Crystal & Symmetry & System & Functional & Remark & Result \\
\hline
Fm-3m LaH2(110) on Pm-3m UO3(110) & - & - & r2SCAN+rVV10 with HSE06 band edges & this method failed a lab check: a barrier's change between two metals on one substrate & E$_{c}$ − E$_{F}$ at the interface 0.329 eV; E$_{F}$ − E$_{v}$ at the interface 2.01 eV \\
MgCdZn$_{4}$O$_{6}$ & Pm & neutral O vacancy defect (site 5 of 6), 24-site supercell, all Δμ = 0 relative to the elemental phases & DFT-LDA & doubtful: it includes the strain energy of another functional's geometry & E$_{form}$ 4.78 eV \\
Cu3Ga3Te4Se2 & C2 & Tm on Cu's site, site 4c at 0.04 0 0.29, in the growth that favours it most & r2SCAN+rVV10 with HSE06 band edges & further charges may be stable & formation energy (charge +2, Fermi level at VBM) 1.47 eV; formation energy (charge +1, Fermi level at VBM) 2.32 eV; formation energy (charge 0, Fermi level at VBM) 2.96 eV; formation energy (charge -1, Fermi level at VBM) 4.71 eV \\
SrMgP$_{3}$O$_{2}$N$_{5}$ & P2$_{1}$/c & N vacancy defect, Wyckoff site 4e at 0.32, 0.02, 0.7, growth conditions giving the lowest defect formation energy & r2SCAN with HSE06 band edges & further charges may be stable & formation energy with the Fermi level at midgap 2.31 eV \\
Rb$_{2}$Na$_{3}$ReO$_{6}$ & C2/m & Pr-on-Na substitution, Wyck. 4h, x/a = 0, y/b = 0.17, z/c = 0.5, allowed chemical potentials that minimize the defect's E$_{f}$ & r2SCAN with HSE06 band edges & further charges may be stable & formation energy (charge +2, Fermi level at VBM) -4.90 eV; formation energy (charge +1, Fermi level at VBM) -2.76 eV \\
Ti$_{3}$InB & Pm$\bar{3}$m & - & r2SCAN meta-GGA & - & magnitude of C$_{Q}$(In) 3.11 MHz; highest-frequency In NQR line 0.519 MHz; principal EFG component V$_{zz}$ at the B site -0.03 ×10²¹ V/m² \\
Ca$_{2}$Cu$_{5}$Au$_{5}$ & Pmmm & - & r2SCAN meta-GGA & - & interband ε$_{2}$ at 0.5 eV 58; interband ε$_{2}$ at 0.75 eV 25; interband ε$_{2}$ at 1 eV 17; interband ε$_{2}$ at 1.25 eV 18; interband ε$_{2}$ at 1.5 eV 16; interband ε$_{2}$ at 2 eV 9.3 \\
Mg4InGaSb2N8 & Pm & - & mBEEF & - & calculated bandgap 1.70 eV \\
YCuSnTeSe$_{2}$ & Cmcm & - & r2SCAN+rVV10 & - & enthalpy of formation -0.97 eV atom⁻¹ \\
K3PtO2 & Pnnm & - & r2SCAN meta-GGA & - & energy above the convex hull 16 meV atom⁻¹; cohesive energy per atom 3.42 eV atom⁻¹; calculated density 4.30 g/cm^3; formation energy E$_{f}$ calculated with spin–orbit coupling (SOC) -1.092 eV atom⁻¹ \\
cubic Y$_{2}$O$_{3}$ & Ia$\bar{3}$ & F-on-O substitution adjacent to a N-on-O substitution & HSE06 hybrid DFT & - & metastable transition level (4+/3+) above E$_{v}$ 0.86 eV; metastable transition level (4+/3+) below E$_{c}$ 4.80 eV; metastable triple donor level (3+/2+) above E$_{v}$ 1.70 eV; metastable triple donor level (3+/2+) below E$_{c}$ 3.96 eV; metastable double donor level (2+/+) above E$_{v}$ 1.29 eV; metastable double donor level (2+/+) below E$_{c}$ 4.37 eV \\
BeP2 & P21/c & - & r2SCAN meta-GGA & - & vibrational free energy at 50 K 74 meV atom⁻¹; vibrational free energy at 100 K 73 meV atom⁻¹; vibrational free energy at 200 K 67 meV atom⁻¹; vibrational free energy at 298 K 54 meV atom⁻¹; vibrational free energy at 600 K -19 meV atom⁻¹; vibrational free energy at 1000 K -171 meV atom⁻¹ \\